| Formula | Space group | Theory | Remark | Result |
|---|---|---|---|---|
| NaNbO3 | R3c, #161 | r²SCAN | signs depend on the cell's orientation | electronic term of the EO tensor element r33 3.85 pm/V; electronic term of the EO tensor element r51 1.82 pm/V; electronic term of the EO tensor element r13 1.69 pm/V; electronic term of the EO tensor element r22 0.60 pm/V |
| BN | P-6m2, #187 | r²SCAN and r²SCAN+rVV10 | signs depend on the cell's orientation | electronic term of the EO tensor element r22 2.86 pm/V |
| alpha-cristobalite GeO2 | P41212 | r²SCAN | signs depend on the cell's orientation | electronic term of the EO tensor element r41 0.00 pm/V |
| InP4N7 | Pmn21, #31 | r²SCAN | signs depend on the cell's orientation | electronic term of the EO tensor element r33 -0.71 pm/V; electronic term of the EO tensor element r51 1.20 pm/V; electronic term of the EO tensor element r13 1.14 pm/V; electronic term of the EO tensor element r23 0.34 pm/V; electronic term of the EO tensor element r42 0.34 pm/V |